Calculated properties

According to r2SCAN+rVV10, CoNiAgAl (Pmm2) has a volume of the unit cell (4 atoms) of 52.27 Å³ and a volume per atom of 13.07 Å³.

According to PBEsol, Pb3Zn3S2Se4 (P-3m1) has a cell volume V of 266.4 Å³, a number of formula units Z of 1 and a volume per atom of 22.20 Å³.

At the r2SCAN+D3(BJ)-ATM+SOC level, ScPt₂Ga (I-4m2) shows a cell volume of 126.5 Å³, a number of formula units Z of 2 and a volume per atom of 15.81 Å³.

At the r2SCAN level, WTi₂C₂Si (P6₃/mmc) shows a volume of the conventional unit cell of 143.7 Å³ and a number of formula units Z of 2.

At the PET-MAD-S 1.6 (machine-learned potential) level, SnSbF (P-6m2) shows a volume of the unit cell (Z = 1) of 61.75 Å³ and a volume per atom of 20.58 Å³.

At the HSE06 level, Ca₃Al₂O₆ (I4/mmm) shows a cell volume (22 atoms) of 252.6 Å³.

At the r2SCAN level, KLaHf₂O₆ (Amm2) shows a conventional cell volume of 274.7 Å³ and a number of atoms in the cell of 20.

At the r2SCAN level, HfCrSi (Pnma) shows a unit cell volume (Z = 4) of 190.0 Å³ and a volume per atom of 15.83 Å³.

At the r2SCAN level, fcc Ga shows a unit cell volume (4 atoms) of 71.56 Å³.

According to Stillinger-Weber (force field), CdHgZn₂Te₄ (R3m) has a unit-cell volume (hexagonal axes) of 742.9 Å³ and a number of atoms in the cell of 24.

At the r2SCAN level, Ga9O8 (C2/m) shows a volume of the conventional unit cell of 431.1 Å³ and a number of formula units Z of 2.

At the PET-OMat-S (machine-learned potential) level, Au₄Bi₃Sb (I4/mmm) shows a unit cell volume of 408.9 Å³ and a number of atoms in the cell of 16.

According to PBE, GaAlCO (P6₃mc) has a volume of the conventional unit cell (8 atoms) of 87.28 Å³.

According to r2SCAN+U, CsNiO₂ (I-42d) has a unit cell volume (16 atoms) of 281.9 Å³ and a volume per atom of 17.62 Å³.

At the r2SCAN+rVV10 level, B₄O₃N₂ (P1) shows a unit cell volume of 82.89 Å³, a number of formula units Z of 1 and a volume per atom of 9.210 Å³.

According to HSE06+D3, rock-salt AgBr has a unit-cell volume (Z = 4) of 185.7 Å³ and a volume per atom of 23.21 Å³.